According to DFT-HSE06, ZrGa$_2$Se$_4$ (R3m, no. 160) has a magnetic moment of 0.00 μB/formula unit.
According to rVV10, TiMoReSe6 (P3m1) has a magnetic moment of 0.41 μB/formula unit.
At the DFT-r2SCAN level, Nb$_2$GdB$_6$ (P6$_3$/mmc, no. 194) shows a magnetic moment of 6.99 μB/formula unit.
According to DFT (LDA), AgCo$_2$Y (P4/mmm, no. 123) (remark: another spin order may be lower) has a magnetic moment of 1.55 μB/formula unit.
At the RPBE level, TiBiAl2O6 (R3) (remark: another spin order may be lower) shows a magnetic moment of 1.0 μB/formula unit.
At the DFT-r2SCAN level, PbSnFe$_2$ (Imm2, no. 44) (remark: another spin order may be lower) shows a magnetic moment of 5.07 μB/formula unit.
At the DFT-r2SCAN level, AuZr$_2$Sc (P4mm, no. 99) shows a magnetic moment of 0.81 μB/formula unit.
At the DFT-PBE level, IrK$_2$Cl$_6$ (Fm$\bar{3}$m, no. 225) shows a magnetic moment of 1.00 μB/formula unit.
At the DFT-HSE06 level, iron sesquisulfide (P$\bar{3}$1c, no. 163) (remark: another spin order may be lower) shows a magnetic moment of 2.00 μB/formula unit.
According to r²SCAN+rVV10, beryllium silicon nitride (P$\bar{4}$2c, no. 112) has a magnetic moment of 0.00 μB/formula unit.
According to HISS, EuCo<sub>2</sub>P<sub>2</sub> (I4/mmm, no. 139) has a magnetic moment of 8.73 μB/formula unit.
At the r²SCAN+rVV10 level, CaCl2 (Pbca) shows a magnetic moment of 0.00 μB/formula unit.
According to B3LYP, VTi$_3$O$_8$ (Cm, no. 8) (remark: another spin order may be lower) has a magnetic moment of 1.00 μB/formula unit.
According to DFT-r2SCAN, Fe$_{12}$Zr$_2$P$_7$ (P$\bar{6}$, no. 174) has a magnetic moment of 0.00 μB/formula unit.
At the DFT-r2SCAN level, MnZn$_2$CuS$_4$ (I$\bar{4}$2m, no. 121) shows a magnetic moment of 4.0 μB/formula unit.
At the LDA+U level, MnCa$_2$Br$_6$ (C2/m, no. 12) (remark: other calculations of this phase find no net moment) shows a magnetic moment of 5.00 μB/formula unit.
At the r²SCAN+rVV10 level, CeCs$_2$At$_6$ (C2/m, no. 12) shows a magnetic moment of 0.00 μB/formula unit.
At the DFT-PBEsol level, GaZnMn$_4$N$_2$ (P$\bar{6}$m2, no. 187) (remark: other calculations of this phase find no net moment) shows a magnetic moment of 6.65 μB/formula unit.
At the DFT-r2SCAN level, Ta$_2$Sr$_7$O$_{12}$ (R32, no. 155) shows a magnetic moment of 0.00 μB/formula unit.
According to DFT-r2SCAN, InCdMgLi (I4/mmm, no. 139) has a magnetic moment of 0.00 μB/formula unit.
According to DFT-HSE06, Sr2AlSbO6 (I4/m) has a magnetic moment of 0.00 μB/formula unit.
At the DFT-r2SCAN level, Tc$_3$Mo$_2$Ti$_4$ (P$\bar{3}$m1, no. 164) shows a magnetic moment of 0.00 μB/formula unit.
At the DFT-r2SCAN level, CrW$_2$CsO$_7$ (P2$_1$, no. 4) (remark: another spin order may be lower) shows a magnetic moment of 4.87 μB/formula unit.
According to DFT-PBEsol, GaPbFe$_2$Mn$_4$ (P$\bar{4}$m2, no. 115) (remark: not the ground state; doubtful: the cells may be in different spin or electronic states, so their differences needn't come from the stated change) has a magnetic moment of 10.73 μB/formula unit.